{"formula": "Ag5Au4Zn2", "sg": "P2/m", "xc": "r2SCAN", "cell volume V [Å³]": 188.4, "number of atoms in the cell": 11}
{"formula": "Y4Ag3Zn", "sg": "P4/mmm", "xc": "r2SCAN", "volume of the unit cell (Z = 1) [Å³]": 187.9, "volume per atom [Å³]": 23.49}
{"formula": "In3PAs2", "sg": "I4/mmm", "xc": "GFN1-xTB (tight binding)", "unit-cell volume [Å³]": 234.3, "number of atoms in the cell": 12}
{"formula": "ZrFeNi4", "sg": "F-43m", "xc": "PET-OMat-S (machine-learned potential)", "unit-cell volume (24 atoms) [Å³]": 305.9}
{"formula": "Au3CuSn3", "sg": "R-3", "xc": "HSE06", "unit-cell volume (hexagonal axes) [Å³]": 930.0, "number of atoms in the cell": 42, "volume per atom [Å³]": 22.14}
{"formula": "IrNiGe4", "sg": "P4/mmm", "xc": "MACE-MPA-0 (machine-learned potential)", "unit-cell volume [Å³]": 101.1, "number of formula units Z": 1}
{"formula": "Zn3HfTaN5", "sg": "P21", "xc": "r2SCAN", "unit cell volume (Z = 2) [Å³]": 257.6, "volume per atom [Å³]": 12.88}
{"formula": "Pb3Si5", "sg": "Pmm2", "xc": "r2SCAN+SOC", "unit cell volume (Z = 1) [Å³]": 213.4}
{"formula": "hcp Au", "sg": "P63/mmc", "xc": "LDA", "cell volume V (2 atoms) [Å³]": 33.73}
{"formula": "KSr2GaTe4", "sg": "I-42m", "xc": "HSE06", "unit cell volume (16 atoms) [Å³]": 544.5}
{"formula": "Pb5GeTe6", "sg": "C2/m", "xc": "r2SCAN", "volume of the conventional unit cell [Å³]": 804.6, "number of atoms in the cell": 24}
{"formula": "ordered Ge0.5Si0.5O2", "sg": "P2221", "xc": "r2SCAN", "cell volume (12 atoms) [Å³]": 184.2, "volume per atom [Å³]": 15.35}
{"formula": "ordered Cs0.25Rb0.75AuO", "sg": "Imm2", "xc": "HSE06", "unit cell volume (24 atoms) [Å³]": 611.8, "volume per atom [Å³]": 25.49}
{"formula": "Sr2HgO2Br2", "sg": "C2/m", "xc": "r2SCAN", "cell volume [Å³]": 330.1, "number of atoms in the cell": 14}
{"formula": "potassium zirconate", "sg": "Cmmm", "xc": "LDA", "unit cell volume (Z = 2) [Å³]": 181.7}
{"formula": "BeZn4S5", "sg": "R3m", "xc": "PET-OMat-S (machine-learned potential)", "volume of the unit cell (hexagonal axes, 30 atoms) [Å³]": 571.6}
{"formula": "Nd3Fe2CoAl6", "sg": "R-3m", "xc": "PBE", "cell volume V (hexagonal axes, 36 atoms) [Å³]": 669.2}
{"formula": "BiAs", "sg": "R3m", "xc": "r2SCAN+rVV10", "unit cell volume (hexagonal axes, Z = 3) [Å³]": 167.0}
{"formula": "CsZn2AsH2", "sg": "P-3m1", "xc": "r2SCAN+rVV10", "cell volume (6 atoms) [Å³]": 121.1, "volume per atom [Å³]": 20.19}
{"formula": "SrAu2In2", "sg": "Pnma", "xc": "r2SCAN", "unit-cell volume [Å³]": 496.0, "number of atoms in the cell": 20}
{"formula": "ordered Mg0.5Cd0.5Se", "sg": "I-42d", "xc": "TM", "volume of the conventional unit cell (16 atoms) [Å³]": 433.9}
{"formula": "lithium calcium hexafluoroaluminate", "sg": "P-31c", "xc": "PBEsol", "unit-cell volume (Z = 2) [Å³]": 208.9}
{"formula": "Fe4Ti2Mn2Ge7", "sg": "I4/mmm", "xc": "PBE", "unit cell volume (Z = 4) [Å³]": 848.4, "volume per atom [Å³]": 14.14}
{"formula": "LaAgNb4O12", "sg": "P1", "xc": "r2SCAN", "cell volume (18 atoms) [Å³]": 243.4, "volume per atom [Å³]": 13.52}
{"formula": "Al2CS", "sg": "P-3m1", "xc": "HSE06", "unit cell volume [Å³]": 133.0, "number of atoms in the cell": 8, "volume per atom [Å³]": 16.62}
{"formula": "VF3", "sg": "C2/m", "xc": "r2SCAN+D3(BJ)", "conventional cell volume (Z = 4) [Å³]": 210.2}
{"formula": "WPt5Zn4", "sg": "P4/mmm", "xc": "PBEsol", "cell volume V (Z = 1) [Å³]": 142.2}
{"formula": "post-aragonite calcium carbonate", "xc": "PBEsol", "volume of the conventional unit cell (Z = 2) [Å³]": 104.2}
{"formula": "HfNi3Zn2", "sg": "P-3m1", "xc": "PET-OMat-S (machine-learned potential)", "cell volume V (12 atoms) [Å³]": 159.8}
{"formula": "chromium monoboride", "sg": "Cmcm", "xc": "revPBE+D3", "unit-cell volume (Z = 4) [Å³]": 64.24}
{"formula": "Mg2SbH", "sg": "P21/m", "xc": "r2SCAN", "conventional cell volume (8 atoms) [Å³]": 180.3}
{"formula": "GaB", "sg": "P1", "xc": "r2SCAN", "cell volume (72 atoms) [Å³]": 978.5}